Computed values

When ZnSb2 [P21/c] is calculated with HSE06, the unit cell volume is 752.9 Å³ and the number of formula units Z is 8.
We ran PET-OMat-S (machine-learned potential) on PdZnIn4 [P4/mmm] and found that its cell volume (6 atoms) is 141.3 Å³ and its volume per atom is 23.55 Å³.
We ran GFN1-xTB (tight binding) on Sn2Si [P3m1] and found that its unit cell volume (6 atoms) is 177.6 Å³ and its volume per atom is 29.60 Å³.
When RuSi2 [Fm-3m] is calculated with PET-OMAD-S (machine-learned potential), the unit cell volume (Z = 4) is 177.3 Å³ and the volume per atom is 14.78 Å³.
When Ir2Ni2Ge3Si [Pm] is calculated with PET-MAD-S 1.6 (machine-learned potential), the conventional cell volume is 114.9 Å³ and the number of formula units Z is 1.
When HfN [P-6m2] is calculated with MS2, the volume of the unit cell is 23.36 Å³ and the number of atoms in the cell is 2.
We ran r2SCAN on beta-quartz silicon dioxide and found that its cell volume V (9 atoms) is 122.8 Å³.
When CdPt5Sb [P4/mmm] is calculated with r2SCAN, the cell volume V is 122.1 Å³ and the number of formula units Z is 1.
We ran r2SCAN on Cs2ZrAs2O6 [P-3m1] and found that its unit-cell volume is 205.9 Å³ and its number of atoms in the cell is 11.
We ran PBE on InGaP2 [P3m1] and found that its unit cell volume is 283.4 Å³ and its number of formula units Z is 3.
We ran PBE on CaTi2O4 [Cmcm] and found that its unit cell volume is 305.5 Å³ and its number of formula units Z is 4.
When Mg3Y2As4 [P-43m] is calculated with LDA, the unit cell volume is 250.9 Å³ and the number of formula units Z is 1.
When BiSb3SeTe5 [Cm] is calculated with PBE+D3(BJ), the volume of the unit cell (Z = 2) is 622.1 Å³ and the volume per atom is 31.11 Å³.
When Ga2AlAs3 [I-4m2] is calculated with PBEsol, the unit cell volume (12 atoms) is 272.7 Å³ and the volume per atom is 22.73 Å³.
When InGaPAs [I212121] is calculated with PBEsol, the unit-cell volume is 383.0 Å³ and the number of formula units Z is 4.
We ran r2SCAN on Mn3InC [Pm-3m] and found that its volume of the unit cell is 68.15 Å³, its number of formula units Z is 1 and its volume per atom is 13.63 Å³.
We ran PBE on TaO(AsO4) [P4/n] and found that its volume of the conventional unit cell (14 atoms) is 182.1 Å³ and its volume per atom is 13.01 Å³.
We ran r2SCAN on BaCa2O3 [C2/m] and found that its cell volume (Z = 4) is 389.8 Å³.
When Ca2SSe [P4/mmm] is calculated with optB88-vdW, the volume of the unit cell is 98.79 Å³, the number of formula units Z is 1 and the volume per atom is 24.70 Å³.
We ran optB86b-vdW on niobium oxynitride [I41md] and found that its cell volume (12 atoms) is 158.3 Å³.
We ran MS2 on ScCu4Cd [F-43m] and found that its unit cell volume is 335.9 Å³, its number of atoms in the cell is 24 and its volume per atom is 14.00 Å³.
When W4Ru2CoCu [Amm2] is calculated with PBEsol, the volume of the conventional unit cell (16 atoms) is 222.0 Å³.
We ran rev-vdW-DF2 on Zn3Cu2O4Cl2 [I4/mmm] and found that its conventional cell volume (22 atoms) is 268.7 Å³.
When Nb4Mo8Ir3Rh [Cm] is calculated with PET-MAD-S 1.6 (machine-learned potential), the cell volume V is 507.4 Å³, the number of atoms in the cell is 32 and the volume per atom is 15.86 Å³.